First-principles data

We ran DFT-r2SCAN on RbGdW2O8 (C2/c) (at 600 K) and found that its a-axis κ$_{ph}$ within one 100 nm crystallite is 1.5 W/m·K, its κ$_{L}$ along b in a single 100 nm grain is 1.2 W/m·K and its κ$_{L}$ ∥ c (within one 100 nm grain) is 1.9 W/m·K.
When Rb$_{2}$TeO$_{2}$F$_{4}$ (I4/m) (-2.4% uniaxial strain along [001]) is calculated with SevenNet-l3i5 (machine-learned potential), the strain energy is 0.667 meV/atom and the axial stress under uniaxial loading (tensile positive) is -0.420 GPa.
When K$_{2}$SrZrTe$_{4}$ (P2/m) is calculated with r2SCAN+rVV10, the splitting of the top two valence bands is 0.18 eV.
We ran DFT-r2SCAN on IrP$_{3}$O$_{9}$ (Cc) and found that its 46 component of the elastic stiffness tensor in Voigt notation is 14.0 GPa.
When NaAg$_{2}$Be$_{2}$F$_{7}$ (R32) is calculated with DFT-r2SCAN, the basal-plane hole effective mass is 18 mₑ and the effective hole mass along the crystallographic c axis is 45 mₑ.
We ran r2SCAN with HSE06 band edges on an antimony-on-magnesium antisite defect (Sb$_{\mathrm{Mg}}$) in hexagonal perovskite Ba$_{3}$MgSb$_{2}$O$_{9}$ (remark: further charges may be stable) and found that its ZPL position for hole capture by a center of charge +1 is 2.54 eV, its reorganization energy for hole capture by the q = +1 defect is 0.97 eV, its average phonon energy ⟨ħω⟩ for hole trapping at a defect of charge +1 is 75 meV, its lower bound on the electron–phonon coupling strength (Huang–Rhys S) for hole capture at defect charge +1 is 12.9, its classical activation barrier to radiationless hole capture at a centre of charge +1 is 0.64 eV and its peak photon energy emitted if hole capture by the +1 charge state is radiative is 1.58 eV.
When holes in Sr4Bi2O (I4mm) is calculated with r2SCAN + SOC (remark: The undoped crystal's own electrons and holes change the coefficient by 10 μV/K or more up to 10¹⁸ per cm³ at 900 K, and the second set's often at heavier doping and lower temperature too. Those values hang on the gap, and on giving electrons and holes the same relaxation time. r2SCAN usually makes a gap too narrow. HSE06 gives these bands a gap of 0.88 eV), the Seebeck coefficient S at T = 300 K and doping concentration 1e+18 cm⁻³ is 374 μV K⁻¹, the Seebeck coefficient S at T = 300 K and doping concentration 1e+19 cm⁻³ is 198 μV K⁻¹, the Seebeck coefficient S at T = 300 K and doping concentration 1e+20 cm⁻³ is 84 μV K⁻¹ and the Seebeck coefficient S at T = 300 K and doping concentration 1e+21 cm⁻³ is 15 μV K⁻¹.
When La$_{2}$IrPd$_{3}$Al$_{4}$ (P$\bar{4}$m2) is calculated with DFT-r2SCAN, the 11 component of the elastic stiffness tensor in Voigt notation is 147 GPa, the 12 component of the elastic stiffness tensor in Voigt notation is 82.9 GPa, the 13 component of the elastic stiffness tensor in Voigt notation is 96.3 GPa, the 33 component of the elastic stiffness tensor in Voigt notation is 141 GPa, the 44 component of the elastic stiffness tensor in Voigt notation is 39.8 GPa and the 66 component of the elastic stiffness tensor in Voigt notation is 10.8 GPa.
When R-3c Ga2O3(0001) on Fm-3m Li2O(111) is calculated with r2SCAN+rVV10 with HSE06 band edges, the valence-band offset (Ga$_{2}$O$_{3}$ minus Li$_{2}$O) is -0.01 eV and the conduction-band offset (Ga$_{2}$O$_{3}$ minus Li$_{2}$O) is -2.05 eV.
When quaternary Heusler MnCoNiSn is calculated with DFT-PBEsol (remark: without LO-TO splitting), the ω$_{max}$(Γ) is 235 cm⁻¹.
We ran HSE06 + SOC on CB electrons in BaZr$_{2}$F$_{10}$ (C2/c) and found that its Seebeck coefficient S at T = 300 K and doping concentration 1e+18 cm⁻³ is -676 μV K⁻¹, its Seebeck coefficient S at T = 300 K and doping concentration 1e+19 cm⁻³ is -478 μV K⁻¹, its Seebeck coefficient S at T = 300 K and doping concentration 1e+20 cm⁻³ is -280 μV K⁻¹ and its Seebeck coefficient S at T = 300 K and doping concentration 1e+21 cm⁻³ is -89 μV K⁻¹.
We ran DFT-HSE06 on Tl$_{2}$TeF (C2/m) and found that its calculated electronic band gap is 1.46 eV.
When SmFeSi (P4/nmm) is calculated with DFT-r2SCAN, the Re(ε) at 633 nm is 0.30 and the imaginary part of the relative permittivity at 633 nm is 14.
When SrNiSO$_{6}$ (P312) is calculated with HSE06+BSE, the lowest optically allowed excitonic transition energy is 2.341 eV.
When La$_{2}$Zr$_{3}$Zn$_{2}$ (R3m) is calculated with DFT-r2SCAN, the formation enthalpy is -0.10 eV atom⁻¹.
We ran DFT-HSE06 on V$_{2}$Fe (P$\bar{3}$m1) (at 2.5 GPa) and found that its cell volume per atom is 11.6 Å^3/atom.